{"compound": "CoCu", "space_group": "R-3m, rhombohedral", "system": "under an applied pressure of 10 GPa", "method": "PBEsol+DMFT", "Sommerfeld coefficient γ [mJ/(mol K²)]": 33.08}
{"compound": "Cr5Ir", "space_group": "P4/mmm", "method": "PBEsol+DMFT", "Sommerfeld coefficient γ [mJ/(mol K²)]": 29.652}
{"compound": "BaRh2Sb", "space_group": "R-3m, rhombohedral", "method": "PBEsol+DMFT", "Sommerfeld coefficient γ [mJ/(mol K²)]": 5.024}
{"compound": "Hf3Mn2Ag", "space_group": "P4/mmm, tetragonal", "system": "(110) facet, 6.6 Å thin film", "method": "PBEsol+DMFT", "Sommerfeld coefficient γ [mJ/(mol K²)]": 50.430}